First-principles data

We ran r2SCAN on Y6Sb3Te2Se (space group C2/m) and found that its N(E) within ~0.4 eV of EF is 0.382 states/eV per atom, its maximum zone-centre vibrational frequency of the computational cell is 183.2 cm⁻¹ and its alloy formation enthalpy from the P4/mmm parent compounds Y2SbTe and Y2SbSe is -2.658 meV atom⁻¹.
When Sm4Na5Si4O16F (space group I-4) is calculated with r2SCAN, the elastic stiffness constant C11 is 164 GPa, the elastic stiffness constant C12 is 84.1 GPa, the elastic stiffness constant C13 is 74.7 GPa, the elastic stiffness constant C33 is 191 GPa, the elastic stiffness constant C44 is 53.0 GPa and the elastic stiffness constant C66 is 42.4 GPa.